According to MS-PBEl, In<sub>3</sub>BSb<sub>4</sub> [I-42m, tetragonal] has a cell volume V (16 atoms) of 483.6 Å³.
At the r²SCAN+rVV10 level, BaCu2SiSe4 [I222] shows a cell volume V of 396.6 Å³ and a number of formula units Z of 2.
According to GAM, InGaSe<sub>2</sub> [C2/c, monoclinic] has a cell volume V (16 atoms) of 526.7 Å³.
At the r²SCAN level, YTiRuO<sub>6</sub> [Pmn2<sub>1</sub>, orthorhombic] shows a cell volume V of 409.3 Å³, a number of atoms in the cell of 36 and a volume per atom of 11.37 Å³.
At the r²SCAN level, Ca3Au4Al7 [C2/m] shows a cell volume V of 544.9 Å³, a number of formula units Z of 2 and a volume per atom of 19.46 Å³.
According to PET-OMat-S (machine-learned potential), Rb<sub>6</sub>BiAs [P4/mmm, tetragonal] has a cell volume V of 352.3 Å³ and a number of formula units Z of 1.
At the GGA-PBEsol level, BaCaBeN2 [Cmcm] shows a cell volume V of 342.8 Å³ and a number of atoms in the cell of 20.
According to optB88-vdW, 2H-ZnSe has a cell volume V (Z = 2) of 96.57 Å³.